rhombohedral In3GaSb4 (space group R3m, #160) / PBEsol / unit cell volume (hexagonal axes, 24 atoms): 794.8 Å³
monoclinic Li4Au2GaP (space group Cm, #8) / PBEsol / volume of the conventional unit cell (Z = 2): 225.5 Å³
cubic Zr32C31 (space group Pm-3m, #221) / r2SCAN / unit cell volume (Z = 1): 837.3 Å³ / volume per atom: 13.29 Å³
VFeRuAl (space group F-43m) / r2SCAN / unit cell volume (16 atoms): 197.8 Å³
tetragonal LiBe4H5(BH4)4 (space group P-4, #81) / HSE06 / unit cell volume: 677.4 Å³ / number of formula units Z: 2 / volume per atom: 11.29 Å³
rhombohedral strontium manganite (SrMnO3) (space group R-3c, #167) / r2SCAN (remark: not the ground state) / unit cell volume (hexagonal axes, Z = 6): 329.7 Å³ / volume per atom: 10.99 Å³
trigonal HfZrO2 (space group P321, #150) / SCAN+rVV10 / volume of the conventional unit cell: 149.2 Å³ / number of formula units Z: 3
orthorhombic Y2MnO4 (space group Pbam, #55) / r2SCAN / unit cell volume (Z = 2): 178.5 Å³
monoclinic Ba2Zn2Sn (space group C2/c, #15) / PBEsol / cell volume: 581.1 Å³ / number of atoms in the cell: 20 / volume per atom: 29.05 Å³
epsilon-niobium nitride (space group P6_3/mmc, #194) / r2SCAN / unit cell volume: 86.08 Å³ / number of formula units Z: 4
rhombohedral Al5P4As (space group R3m, #160) / AM05 / unit-cell volume (hexagonal axes): 637.5 Å³ / number of atoms in the cell: 30
rhombohedral Ge5Se4S (space group R3m, #160) / r²SCAN+rVV10 / unit cell volume (hexagonal axes, 30 atoms): 673.2 Å³